{"compound": "CaSiTeO₆", "space_group": "P312", "method": "r²SCAN", "conventional cell volume [Å³]": 106.4, "number of atoms in the cell": 9, "volume per atom [Å³]": 11.83}
{"compound": "In₂Ga₂N₃As", "space_group": "Cm", "method": "r²SCAN", "conventional cell volume [Å³]": 256.1, "number of formula units Z": 2}
{"compound": "CoPtPb₈", "space_group": "C222", "method": "GGA-PBEsol", "conventional cell volume (20 atoms) [Å³]": 516.7}
{"compound": "C14 ScMn2", "space_group": "P63/mmc", "method": "GGA-PBEsol", "conventional cell volume [Å³]": 160.4, "number of formula units Z": 4}
{"compound": "WO3", "space_group": "Cmcm", "method": "GGA-PBE", "conventional cell volume [Å³]": 230.1, "number of formula units Z": 4}
{"compound": "MgZn₃S₃Te", "space_group": "P3m1", "method": "r²SCAN", "conventional cell volume [Å³]": 360.4, "number of formula units Z": 2, "volume per atom [Å³]": 22.52}
{"compound": "CuAu₆Al₂", "space_group": "P6̄2m", "method": "r²SCAN", "conventional cell volume [Å³]": 145.7, "number of atoms in the cell": 9, "volume per atom [Å³]": 16.19}
{"compound": "In₄AlP₃As₂", "space_group": "Imm2", "method": "MACE-MPA-0 (machine-learned potential)", "conventional cell volume [Å³]": 527.9, "number of atoms in the cell": 20}
{"compound": "UZrO₄", "space_group": "P4/mmm", "method": "r²SCAN", "conventional cell volume [Å³]": 73.80, "number of formula units Z": 1}
{"compound": "Sr₄CoCuAg₂N₂", "space_group": "I4/mmm", "method": "HSE", "conventional cell volume [Å³]": 440.0, "number of atoms in the cell": 20, "volume per atom [Å³]": 22.00}
{"compound": "YGa", "space_group": "Cmcm", "method": "LDA", "conventional cell volume (Z = 4) [Å³]": 178.7}
{"compound": "Tl2TeO3", "space_group": "Pna21", "method": "r2SCAN+rVV10", "conventional cell volume [Å³]": 475.7, "number of formula units Z": 4}
{"compound": "W₂IrPt", "space_group": "I4/mmm", "method": "vdW-DF-cx", "conventional cell volume [Å³]": 119.4, "number of formula units Z": 2, "volume per atom [Å³]": 14.93}
{"compound": "ScCo₃Al₉", "space_group": "R32", "method": "GGA-PBE", "conventional cell volume (hexagonal axes, 78 atoms) [Å³]": 1225, "volume per atom [Å³]": 15.70}
{"compound": "BaRhB", "space_group": "P4/nmm", "method": "r2SCAN+rVV10", "conventional cell volume [Å³]": 148.0, "number of formula units Z": 2, "volume per atom [Å³]": 24.67}
{"compound": "Ni2FeSbO6", "space_group": "R3", "method": "r²SCAN", "conventional cell volume (hexagonal axes, Z = 3) [Å³]": 311.7}
{"compound": "cobalt triantimonide skutterudite", "method": "PET-OMAD-S (machine-learned potential)", "conventional cell volume (Z = 8) [Å³]": 726.4, "volume per atom [Å³]": 22.70}
{"compound": "Hf6Zr2Co", "space_group": "Amm2", "method": "r²SCAN", "conventional cell volume (Z = 2) [Å³]": 384.8}
{"compound": "Ti₂Co₄Al₃", "space_group": "P3̄m1", "method": "HSE", "conventional cell volume (Z = 1) [Å³]": 118.2, "volume per atom [Å³]": 13.13}
{"compound": "Ge₂Sn₄SiC", "space_group": "Amm2", "method": "HSE", "conventional cell volume (16 atoms) [Å³]": 398.8}
{"compound": "Sc4NbV3Si4", "space_group": "I-42m", "method": "BEEF-vdW", "remark": "doubtful: the cell isn't fully relaxed", "conventional cell volume [Å³]": 409.4, "number of atoms in the cell": 24}
{"compound": "CaLa₈Co₄", "space_group": "C2/m", "method": "r²SCAN", "conventional cell volume (Z = 2) [Å³]": 831.2, "volume per atom [Å³]": 31.97}
{"compound": "NiAgZn₄", "space_group": "C2/m", "method": "r²SCAN", "conventional cell volume [Å³]": 164.4, "number of formula units Z": 2, "volume per atom [Å³]": 13.70}
{"compound": "RbCu₂Br₃", "space_group": "Cmcm", "method": "HSEsol", "conventional cell volume (Z = 4) [Å³]": 667.0}
{"compound": "SmCuGa₃", "space_group": "I4̄m2", "method": "MACE-MPA-0 (machine-learned potential)", "conventional cell volume (10 atoms) [Å³]": 183.7}
{"compound": "Zn₃CdTe₄", "space_group": "Amm2", "method": "HISS+SOC", "conventional cell volume [Å³]": 506.2, "number of formula units Z": 2, "volume per atom [Å³]": 31.64}
{"compound": "Lu2Mn21C6", "space_group": "Fm-3m", "method": "GGA-PBE", "conventional cell volume [Å³]": 1199, "number of atoms in the cell": 116}
{"compound": "MgNiO2", "space_group": "P4/mmm", "method": "GGA-PBEsol", "remark": "doubtful", "conventional cell volume [Å³]": 35.48, "number of formula units Z": 1, "volume per atom [Å³]": 8.871}
{"compound": "Ca₃SbBO₃", "space_group": "P6₃/mmc", "method": "r²SCAN", "conventional cell volume (Z = 2) [Å³]": 291.5, "volume per atom [Å³]": 18.22}
{"compound": "La₂ZrO₂", "space_group": "I4/mmm", "method": "r²SCAN", "conventional cell volume (Z = 2) [Å³]": 258.7, "volume per atom [Å³]": 25.87}
{"compound": "CsVAs₂O₈", "space_group": "C2/m", "method": "PBE+U", "conventional cell volume [Å³]": 420.5, "number of atoms in the cell": 24}
{"compound": "In₂TeSe", "space_group": "Cm", "method": "PBE+D3(BJ)", "conventional cell volume [Å³]": 518.5, "number of atoms in the cell": 16}